According to r2SCAN+U, CuBe<sub>3</sub>AlO<sub>5</sub> in R3m (temperature: 300, grain: 20) has a r2SCAN+U Boltzmann-transport lattice thermal conductivity κ<sub>l</sub> along the highest-κ direction at 300 K of 110.54 W m⁻¹ K⁻¹, a κ<sub>l</sub>,avg (300 K, isotopically pure, BTE, r²SCAN+U) of 87.15 W m⁻¹ K⁻¹, a r2SCAN+U BTE 4ph share of heat-carrying phonon scattering at T = 300 K of 6.7 %, a phonon mean free path at 50% cumulative lattice thermal conductivity at 300 K (BTE, r2SCAN+U) of 51.7 nm, a lattice thermal conductivity along the a axis at 300 K from the Boltzmann transport equation with r2SCAN+U of 110.54 W m⁻¹ K⁻¹ and a b-axis κ<sub>L</sub> at 300 K from the phonon BTE with r2SCAN+U of 110.54 W m⁻¹ K⁻¹.
According to r2SCAN, two-layer pseudowollastonite (monocalcium silicate) has an rms displacement u<sub>rms</sub> of Ca along [100] at T = 298 K of 0.093 angstrom, an rms displacement of Ca along the b axis at 298 K of 0.099 angstrom, an rms displacement of Ca along c at 298 K of 0.085 angstrom, an rms displacement u<sub>rms</sub> of Si along [100] at T = 298 K of 0.074 angstrom, an rms displacement of Si along the b axis at 298 K of 0.074 angstrom and an rms displacement of Si along c at 298 K of 0.068 angstrom.
At the HSE06 level, Rb<sub>2</sub>As<sub>2</sub>Se<sub>3</sub>S in P1 shows a theoretical min. direct gap of 2.52 eV and a theoretical band gap in the presence of spin-orbit coupling of 2.20 eV.
At the r2SCAN level, the (100) surface of L10 PdZn in P4/mmm (ending in half a plane of Pd over Zn) shows a tensile surface stress τ averaged over in-plane directions of 1.5 N/m.
According to r2SCAN+U, a double perovskite Ba<sub>2</sub>NiMoO<sub>6</sub>(210) slab has a specific surface energy of 1.14 J/m².
Experimentally, MgFe2O4 (Fd-3m) has a magnetic anisotropy constant of -0.004 MJ/m³. At the r2SCAN + spin-orbit coupling level, inverse spinel magnesium ferrite in P4<sub>1</sub>22 shows a magnetocrystalline anisotropy energy per unit volume of 0.10 MJ/m³.
At the r2SCAN+U+rVV10 level, K<sub>2</sub>PbCoCl<sub>6</sub> in P-1 shows a magnetic moment of 0.00 Bohr magnetons per atom.
At the r2SCAN with HSE06 band edges level, Cl replacing O in indium(II) oxide in I4/mmm shows a charge-state transition level (+/0) referenced to the VBM of 1.61 eV and a charge-state transition level (+/0) under the CBM of 0.02 eV.
At the r2SCAN+rVV10 shifted to the HSE06 gap level, PbOs<sub>2</sub>O<sub>2</sub>Cl<sub>6</sub> in Immm shows a threshold energy for direct absorption of 10 per micrometer of 1.98 eV and an ideal PCE at 0.5 μm absorber thickness (direct transitions only) of 23.3 %.
At the r2SCAN level, Sc<sub>6</sub>NS<sub>2</sub> in P2<sub>1</sub>/c shows an optical dielectric constant (real part, 633 nm) of -0.76 and an imaginary permittivity ε″ at 633 nm of 12.
According to r2SCAN, TiMoAuAl in Pmmm has a K<sub>0</sub> of 179 GPa.
At the HSE06 level, antiperovskite Ca3SnO in Pm-3m (+1.5% biaxial strain in the (111) plane, other dimensions held) shows a minimum optical phonon frequency ω<sub>min</sub> at the Γ point (imaginary modes negative) of 105.1 cm-1.
At the r2SCAN+rVV10 level, C<sub>8</sub>H<sub>24</sub>N<sub>2</sub>O<sub>4</sub>S in P4<sub>2</sub>/nmc shows a G of 7.7 GPa, a Young modulus of 20.5 GPa, a ν of 0.33, a mass density of 1.37 g/cm³, a bulk modulus of 19.6 GPa and a universal anisotropy of 0.05.
At the HSE06 level, ordered Cd<sub>0.2</sub>Zn<sub>0.8</sub>Se in R3m shows a minimum optical phonon frequency ω<sub>min</sub> at the Γ point (imaginary modes negative) of 32.19 cm-1.
According to HSE06, Ho<sub>5</sub>V<sub>2</sub>O<sub>12</sub> in P-1 (remark: 4f moments left out) has a max. abs. magnetic moment per V atom (within atomic spheres) of 0.40 μ_B.
According to PBEsol+DMFT, TiVPtS6 in Cm has a largest local d moment surviving at long times in the paramagnet of 0.883 μ_B, a highest instantaneous on-site magnetic moment of the d electrons of 1.909 μ_B and a mass enhancement m*/m of 1.832.
According to r2SCAN with HSE06 band edges, an interstitial H atom in ordered Cd<sub>0.75</sub>Zn<sub>0.25</sub>O in Pmn2<sub>1</sub> has a charge-state transition level (+/0) referenced to the VBM of 1.29 eV and a charge-state transition level (+/0) under the CBM of 0.01 eV.
According to r2SCAN+rVV10 with HSE06 band edges, a cubic CdS(110)/Cu<sub>2</sub>SiS<sub>3</sub>(010) heterostructure has a band offset VBM(CdS) − VBM(Cu<sub>2</sub>SiS<sub>3</sub>) of -1.11 eV and a band offset CBM(CdS) − CBM(Cu<sub>2</sub>SiS<sub>3</sub>) of -1.50 eV.
According to r2SCAN+rVV10, Mg<sub>3</sub>In<sub>2</sub>Se<sub>6</sub> in R3 has a m*<sub>DOS</sub> (electrons) of 0.20 m_e, a conduction-band effective DOS at 300 K of 2.3e+18 cm^-3, an E<sub>CB2</sub> − E<sub>CB1</sub> of 1.79 eV, a hole eff. mass of 1.2 m_e, a hole density-of-states effective mass of 2.1 m_e and an effective DOS N<sub>v</sub> (T = 300 K) of 7.4e+19 cm^-3.
According to r2SCAN, the Te–C complex (Te<sub>Si</sub>–C<sub>Si</sub>) in elemental silicon-I has a pair binding energy (positive means attraction) for C<sub>Si</sub><sup>0</sup> + Te<sub>Si</sub><sup>+</sup> -> (C<sub>Si</sub>–Te<sub>Si</sub>)<sup>+</sup> of 0.54 eV and a pair binding energy (positive means attraction) for C<sub>Si</sub><sup>0</sup> + Te<sub>Si</sub><sup>0</sup> -> (C<sub>Si</sub>–Te<sub>Si</sub>)<sup>0</sup> of 0.94 eV.
According to r2SCAN, Na2BaOS in Cmcm has a minimum Na–O interatomic distance of 2.23 angstrom, a minimum Na–S interatomic distance of 2.71 angstrom and a minimum Ba–O interatomic distance of 2.84 angstrom.
At the r2SCAN level, MgPt<sub>2</sub>B in P6<sub>2</sub>22 shows a Mg-site V<sub>zz</sub> of -1.04 ×10²¹ V/m², a quadrupole asymmetry parameter for magnesium of 0.69, a Mg NQCC (absolute value) of 5.02 MHz, a highest-frequency Mg NQR line of 1.40 MHz, a B-site V<sub>zz</sub> of 1.38 ×10²¹ V/m² and a quadrupole asymmetry parameter for boron of 0.52.
At the r2SCAN level, Sr<sub>3</sub>Zn<sub>8</sub> in Immm shows an absorption cross section per particle volume (C<sub>abs</sub>/V) for a small sphere immersed in water, 400 to 700 nm of 32 μm²/μm³ and an absorption cross section per particle volume (C<sub>abs</sub>/V) for a small sphere immersed in water, 700 to 1350 nm of 4.0 μm²/μm³.
According to r2SCAN, TiTa<sub>6</sub>Ru<sub>2</sub> in C2/m has a G of 89.6 GPa, a Young modulus of 237 GPa, a ν of 0.32, a mass density of 14.7 g/cm³, a bulk modulus of 220 GPa and a universal anisotropy of 0.02.
At the r2SCAN level, WNi<sub>3</sub> in Pmmn shows an average Bader volume per W atom of 13.4 Å3 and an average Bader volume per Ni atom of 10.9 Å3.
At the r2SCAN+U level, BaCa3Ni4(SO4)8 in C2 shows a formation enthalpy of -1.99 eV atom⁻¹.
At the r2SCAN level, Y3HfN4 in Cmmm shows a Drude plasma energy of 4.9 eV, a r.m.s. band velocity at the Fermi level of 0.93 ×10⁶ m/s, a density of states at the Fermi level for both spins of 0.15 per eV per atom, an electron-phonon coupling parameter λ<sub>ep</sub> of 0.33, a λ<sub>tr</sub> of 0.40 and a phonon energy at which the cumulative transport electron-phonon coupling reaches half its total of 45 meV.
According to r2SCAN + spin-orbit coupling, p-type transport in NaAu(SO<sub>4</sub>)<sub>2</sub> in P2<sub>1</sub>/c (remark: The holes are so heavy that they may hop rather than move in bands, which the calculation assumes) has a S (600 K, doping 1e+18 cm⁻³) of 788 μV/K, a S (600 K, doping 1e+19 cm⁻³) of 590 μV/K, a S (600 K, doping 1e+20 cm⁻³) of 392 μV/K and a S (600 K, doping 1e+21 cm⁻³) of 196 μV/K.
At the r2SCAN level, Zr-Ni-Cu glass (14 at.% Ni and 13 at.% Cu, balance Zr) (remark: a learned potential made the glass) shows a ρ of 6.935 g/cm³, a mean coordination number ⟨r⟩ of 12.253, a bond length (mean) of 3.046 angstrom and an energy of formation from the elements of -0.060 eV atom⁻¹.
According to HSE06, NdSmGeBr<sub>2</sub> in P3m1 (remark: 4f levels left out) has a theoretical band gap of 0.41 eV.
According to r2SCAN, β′-Ni<sub>2</sub>TiAl has a magnetic moment of 0.00 Bohr magnetons per atom.
At the rVV10 level, ordered GeSe<sub>0.5</sub>Te<sub>0.5</sub> in R3m ([1-100] axis strained by +3%, remaining dimensions unchanged) shows a minimum optical phonon frequency ω<sub>min</sub> at the Γ point (imaginary modes negative) of 40.43 cm-1.